## YScRuO$_6$ (P$\bar{3}$1c, no. 163)
r2SCAN results
Y 4d partial density of states at the Fermi level per eV per Y atom: 0.037
Sc 3d partial density of states at the Fermi level per eV per Sc atom: 0.044
Ru 4d partial density of states at the Fermi level per eV per Ru atom: 1.23
O 2p partial density of states at the Fermi level per eV per O atom: 0.34

## NbFeNi$_{14}$ (P4/mmm, no. 123)
r2SCAN results
Nb 4d partial density of states at the Fermi level per eV per Nb atom: 0.56
Fe 3d partial density of states at the Fermi level per eV per Fe atom: 0.41
Ni 3d partial density of states at the Fermi level per eV per Ni atom: 1.16

## NiPtGa (Pnma, no. 62)
r2SCAN results
Ni 3d partial density of states at the Fermi level per eV per Ni atom: 0.75
Pt 5d partial density of states at the Fermi level per eV per Pt atom: 0.32
Ga 4s partial density of states at the Fermi level per eV per Ga atom: 0.054
Ga 4p partial density of states at the Fermi level per eV per Ga atom: 0.25

## V$_4$WPt$_5$ (P4/mmm, no. 123)
r2SCAN results
V 3d partial density of states at the Fermi level per eV per V atom: 1.32
W 5d partial density of states at the Fermi level per eV per W atom: 0.56
Pt 5d partial density of states at the Fermi level per eV per Pt atom: 0.23

## Ca$_3$Cu$_8$Zn (R3m, no. 160)
r2SCAN results
Ca 3d partial density of states at the Fermi level per eV per Ca atom: 0.55
Cu 3d partial density of states at the Fermi level per eV per Cu atom: 0.11
Zn 3d partial density of states at the Fermi level per eV per Zn atom: 0.004

## Mg2NbIr2 (Cmmm)
r2SCAN results
Nb 4d partial density of states at the Fermi level per eV per Nb atom: 1.16
Ir 5d partial density of states at the Fermi level per eV per Ir atom: 0.43

## Sr$_2$InGa$_2$ (C2/m, no. 12)
r2SCAN results
Sr 4d partial density of states at the Fermi level per eV per Sr atom: 0.39
In 5s partial density of states at the Fermi level per eV per In atom: 0.014
In 5p partial density of states at the Fermi level per eV per In atom: 0.23
Ga 4s partial density of states at the Fermi level per eV per Ga atom: 0.019
Ga 4p partial density of states at the Fermi level per eV per Ga atom: 0.55

## ScPdSb (P63mc)
r2SCAN results
Sc 3d partial density of states at the Fermi level per eV per Sc atom: 0.23
Pd 4d partial density of states at the Fermi level per eV per Pd atom: 0.047
Sb 5s partial density of states at the Fermi level per eV per Sb atom: 0.003
Sb 5p partial density of states at the Fermi level per eV per Sb atom: 0.044